DFT results

At the r2SCAN level, rhombohedral Cr₃CoMg₂S₈ (R-3m, no. 166) (at 600 K) shows a lattice thermal conductivity of 9.2 W m-1 K-1, an isotopically pure lattice thermal conductivity of 9.3 W m-1 K-1, a lattice thermal conductivity of a polycrystal with 100 nm grains of 5.4 W m-1 K-1, a thermal diffusivity α (lattice only) of 4.2 mm²/s, a CV per unit volume of 2.18 MJ/(m³ K) and a heat-capacity-weighted phonon–phonon linewidth in per cent of frequency of 1.1. At the r2SCAN+rVV10 with HSE06 band edges level, a tellurium-on-mercury antisite in cubic Hg₃MgTe₄ (P-43m, no. 215) (in the growth that favours it most) shows an E_f(q = +3, EF = E_VBM) of 1.48 eV, an E_f(q = +2, EF = E_VBM) of 1.05 eV, an E_f(q = +1, EF = E_VBM) of 1.26 eV, an E_f(q = 0, EF = E_VBM) of 1.57 eV, an E_f(q = -1, EF = E_VBM) of 2.50 eV and an E_f(q = -2, EF = E_VBM) of 3.39 eV. According to r2SCAN, rhombohedral Al₂ScCON (R-3m, no. 166) has a high-frequency dielectric constant ε∞ of 6.70, a vibrational part of the static dielectric constant of 12.3, an optical index n of 2.59, a linear birefringence of 0.214, a reflectivity below the band gap of 0.196 and an electronic polarizability αe of 10.4 Å³ per formula unit. At the PBEsol level, RbNaH2 (Amm2) shows a highest Γ-point phonon frequency of the simulation cell of 872.5 1/cm.